Computed values

Formula & Space group & Functional & Result \\
\hline
AgHf$_2$N$_3$ & R$\bar{3}$m, no. 166 & PET-OMAD-S (machine-learned potential) & volume of the conventional unit cell (hexagonal axes) 240.1 Å³; number of formula units Z 3 \\
Al3VO6 & R3 & r2SCAN+U & unit cell volume (hexagonal axes, Z = 3) 268.2 Å³ \\
MnCu5Sn2 & Amm2 & r2SCAN & unit-cell volume 232.3 Å³; number of formula units Z 2 \\
K2Pb2Se3 & C2/m & PET-OMat-S (machine-learned potential) & unit-cell volume (Z = 2) 534.3 Å³; volume per atom 38.16 Å³ \\
Zn$_2$HgS$_3$ & Cmc2$_1$, #36 & r2SCAN+D4 & unit-cell volume (24 atoms) 510.2 Å³; volume per atom 21.26 Å³ \\
PbSn$_2$SiO$_8$ & Imm2, #44 & r2SCAN & unit cell volume 273.9 Å³; number of formula units Z 2; volume per atom 11.41 Å³ \\
zinc-blende SiGe & - & PBE & conventional cell volume (8 atoms) 176.8 Å³ \\
In4BPSb4 & R3m & PBEsol & unit cell volume (hexagonal axes) 898.4 Å³; number of formula units Z 3; volume per atom 29.95 Å³ \\